Simulation summary

Ga3Ge5Zn2 in P-3m1 / GGA-PBEsol / volume: 20.9 Å³/atom
AgAu6CuSc4 in I4mm / SevenNet-0 (machine-learned potential) / volume: 18.4 Å³/atom
CdMgS2 in R3m, hole-type charge carriers / HSE06 + SOC / Seebeck coefficient at 900 K (doping 1e+18 per cm³): 737 μV/K / Seebeck coefficient at 900 K (doping 1e+19 per cm³): 539 μV/K / Seebeck coefficient at 900 K (doping 1e+20 per cm³): 342 μV/K / Seebeck coefficient at 900 K (doping 1e+21 per cm³): 160 μV/K
tetragonal BiOI (001) on orthorhombic Ag2SeO4 (011) / r2SCAN+rVV10 with HSE06 band edges / valence offset (film less substrate): -0.82 eV
Ag3Br2Cl6Mo in C2/m / r2SCAN+U+rVV10 / electrons per atom (filled shells, Ag 4d): 9.7 / band centre from the Fermi level (filled shells, Ag 4d): -2.90 eV / electrons per atom (filled shells, Mo 4d): 4.5 / band centre from the Fermi level (filled shells, Mo 4d): -3.12 eV / electrons per atom (filled shells, Br 4p): 5.4 / band centre from the Fermi level (filled shells, Br 4p): -2.45 eV
CrWMo2Pt8 in I4/mmm / r²SCAN / density of states within about 0.4 eV of the Fermi level: 0.715 states/eV per atom / spin polarisation near the Fermi level: 6.99 % / highest zone-centre vibration of the computed cell: 262.4 cm⁻¹ / largest spin moment on one atom: 2.358 μB
chalcopyrite AgGaSe2 in I-42d, holes / HSE06 + SOC / Seebeck coefficient at 900 K (doping 1e+18 per cm³): 677 μV/K / Seebeck coefficient at 900 K (doping 1e+19 per cm³): 480 μV/K / Seebeck coefficient at 900 K (doping 1e+20 per cm³): 292 μV/K / Seebeck coefficient at 900 K (doping 1e+21 per cm³): 140 μV/K
CdGe2Sb4Zn in I-4 / r²SCAN / density: 5.604 g/cm³ / mean distance to the nearest neighbour: 2.674 Å / lattice constant a: 6.252 Å / lattice constant c: 12.28 Å / mean distance from the Ge site to its 4 nearest neighbours: 2.664 Å
Cu2In2PdPtZr2 in P-4m2, neutral V_In defect, 32-atom cell, from the pure elements / GGA-PBEsol / defect formation energy: 1.65 eV
BaZnIn2Sn in I4mm / r²SCAN / energy of formation: -0.48 eV/atom
Ag2HgO4 in I4_1/a / r2SCAN shifted to the HSE06 gap / calculated onset above band gap: 0.00 eV / onset of direct absorption at 10 per μm: 2.67 eV / direct absorption at 589 nm: 7.7 per μm / efficiency of an ideal solar cell 0.5 μm thick by direct absorption: 24.9 %
ZnTiF6 in R-3, S on F's site, in the growth that favours it most / r2SCAN with HSE06 band edges (remark: further charges may be stable) / formation energy with Fermi level in mid gap: 2.12 eV